First-principles data

- Cu2ZrSe3 in P21/m: r²SCAN+D3(BJ) unit cell volume (12 atoms) 257.2 Å³, volume per atom 21.43 Å³
- CeCu2Ge2 in I4/mmm: DFT-PBEsol unit cell volume 169.4 Å³, number of atoms in the cell 10
- PtPa3 in P4_2/mcm: DFT-r2SCAN unit cell volume 372.8 Å³, number of atoms in the cell 16, volume per atom 23.30 Å³
- InGaSe2 in I222: DFT-PBE unit cell volume 427.6 Å³, number of formula units Z 4
- ReNbS4 in P-6m2: PBE+D3(BJ) unit cell volume (6 atoms) 106.4 Å³
- La2MnNiSi4 in Amm2: DFT-r2SCAN unit cell volume (16 atoms) 300.8 Å³
- Cu2Ti2Co in P-3m1: MACE-MPA-0 (machine-learned potential) unit cell volume 67.26 Å³, number of atoms in the cell 5, volume per atom 13.45 Å³
- La3ReO8 in Cmcm: DFT-PBE unit cell volume 688.6 Å³, number of atoms in the cell 48
- K4AsP3H4 in P1: DFT-PBEsol unit cell volume (12 atoms) 295.3 Å³
- Cu4CdO5 in I-4m2: DFT-r2SCAN unit cell volume (Z = 2) 241.3 Å³, volume per atom 12.07 Å³
- ZnPbSSe in P6_3mc: DFT-PBEsol unit cell volume (Z = 2) 220.3 Å³, volume per atom 27.54 Å³
- HgMgS2 in P-4m2: DFT-PBEsol unit cell volume 95.55 Å³, number of atoms in the cell 4, volume per atom 23.89 Å³